Calculated properties

Pt<sub>2</sub>MnTi (P4/mmm) was studied in r2SCAN meta-GGA, where its incompressibility equals 194 GPa.
Within r2SCAN meta-GGA, Ga<sub>2</sub>RhMn (P4/mmm) is found to have a volume-normalized absorption cross section of a small nanosphere in water (400–700 nm) of 16 μm²/μm³ and a volume-normalized absorption cross section of a small nanosphere in water (700–1350 nm) of 6.6 μm²/μm³.